DFT results

When V2CrRu3 (space group Cmmm, #65) is calculated with r2SCAN meta-GGA, the unscreened plasma energy of free electrons is 4.56 eV, the least unscreened plasma energy over polarisations is 4.04 eV, the lowest plasmon is 10.70 eV, the sunlight absorbed by an opaque piece is 36 %, the daylight through a 10 nm film is 10 % and the width of hyperbolic range is 0.00 eV. We ran HISS on rhombohedral NiF3 (space group R-3c) (remark: doubtful: the run may have ended in a false, metastable or unconverged electronic or spin state) and found that its theoretical band gap is 0.00 eV. We ran GGA-PBEsol on PNO (space group P32, #145) and found that its lowest optical phonon at the zone centre (negative if imaginary) is 155.3 cm⁻¹, its mean lattice thermal conductivity at 300 K is 12.99 W/(m K), its lattice thermal conductivity across the c axis at 300 K is 9.609 W/(m K), its lattice thermal conductivity along the c axis at 300 K is 19.76 W/(m K) and its mean lattice thermal conductivity at 300 K with a single isotope of each element is 13.00 W/(m K). When RbPu2F7 (space group Cmmm, #65) is calculated with HSE06 hybrid DFT, the theoretical least direct gap is 3.75 eV. When MnSnSe4 (space group C2/m, #12) is calculated with r²SCAN+rVV10, the magnetisation is 0.24 T and the spin polarisation at Fermi level is 25 %. When Sm10S19 (space group P42/n, #86) is calculated with r2SCAN meta-GGA, the mean electron mass is 0.40 m_e. When double perovskite Sr2GdSbO6 (at 600 K) is calculated with r2SCAN meta-GGA, the lattice thermal conductivity is 1.8 W/(m K), the isotopically pure lattice thermal conductivity is 1.8 W/(m K), the lattice thermal conductivity in 100 nm grains is 1.6 W/(m K), the lattice thermal diffusivity is 0.66 mm²/s, the isochoric heat capacity is 2.73 MJ/(m³ K) and the heat capacity weighted anharmonic linewidth percent of frequency is 6.1. We ran r²SCAN shifted to the HSE06 gap on In2WO6 (space group P42/mnm, #136) and found that its refractive index at 589 nm (across c) is 2.22 and its refractive index at 589 nm (along c) is 2.33. We ran r²SCAN+rVV10 on SrGeSe2 (space group Pmc21, #26) and found that its mean electron mass is 0.36 m_e. When CuHg2InSe4 (space group I-42m, #121) (temperature: 300) is calculated with Boltzmann equation in r²SCAN, the mean width of the phonons, as a share of their frequency, in r2SCAN at 300 K is 5.0 % and the share of the lattice thermal conductivity that is tunnelling between modes in r2SCAN at 300 K is 7.82 %. When Au3Mo on amorphous Al2O3 is calculated with r2SCAN meta-GGA (remark: a learned potential made the glass), the work function of the parted electrode is 4.84 eV and the unrelaxed work of separation is 0.624 J/m². We ran r2SCAN meta-GGA on RbNa8Ga3P6 (space group Pnma) and found that its electron mass (along b) is 0.63 m_e, its electron mass (along c) is 2.4 m_e and its electron mass (along a) is 7.3 m_e. When MgAl2SiN4 (space group I-42m) is calculated with r2SCAN meta-GGA, the nearest neighbours (Si–N) is 1.75 Å, the nearest neighbours (Al–N) is 1.90 Å and the nearest neighbours (Mg–N) is 2.06 Å. When As at the N position (As(N)) in TaMoN (space group P4/nmm, #129) (25% As) is calculated with WC, the density of states within about 0.4 eV of the Fermi level is 0.430 states/eV per atom. When La2Pd3P4 (space group P-4m2, #115) is calculated with r2SCAN meta-GGA, the plasma frequency is 3.38 eV, the rms Fermi velocity is 4.89 ×10⁵ m/s, the resistivity times mean free path is 22.8 ×10⁻¹⁶ Ω m², the lowest plasma frequency is 2.19 eV, the highest plasma frequency is 3.84 eV and the resistivity times mean free path along best axis is 18.3 ×10⁻¹⁶ Ω m². We ran r²SCAN+rVV10 on Sc4Bi2AsTe (space group P2/m, #10) and found that its field gradient Vzz (As) is -0.85 ×10²¹ V/m², its field gradient's asymmetry (As) is 0.16, its quadrupole coupling size (As) is 6.41 MHz, its highest NQR line (As) is 3.22 MHz, its field gradient Vzz (Te) is -2.96 ×10²¹ V/m² and its field gradient's asymmetry (Te) is 0.26.